DFT results

Formula; Symmetry; Functional; Result
full-Heusler Ir2MnAl; -; r2SCAN; volume 14 Å³/atom
La4NBrCl4; C2/m, No. 12; r2SCAN+rVV10; volume 27 Å³/atom
Ca5Pd2In; I4/mcm, No. 140; r2SCAN; "interband ε2 (3 eV) 4.3; interband ε2 (5 eV) 4.2"
ScHf5; P-62m, No. 189; r2SCAN; "plasma frequency 3.39 eV; rms Fermi velocity 4.06 ×10⁵ m/s; resistivity times mean free path 18.5 ×10⁻¹⁶ Ω m²; lowest plasma frequency 3.08 eV; highest plasma frequency 3.53 eV; resistivity times mean free path along best axis 18.1 ×10⁻¹⁶ Ω m²"